Calculated properties

Pd2Si [P-62m] | PBEsol | resistivity × mean free path (ρλ): 19.2 10⁻¹⁶ Ω m² | minimum ρλ over the transport axes: 14.6 10⁻¹⁶ Ω m² | ρλ along the worst axis: 22.7 10⁻¹⁶ Ω m² | current spin polarization (I_maj − I_min)/(I_maj + I_min): 0.00 %